Calculated properties

With PET-OMAD-S (machine-learned potential), we obtain for ZrZn2Ge in I4/mmm a volume of the unit cell of 133.7 Å³ and a number of atoms in the cell of 8.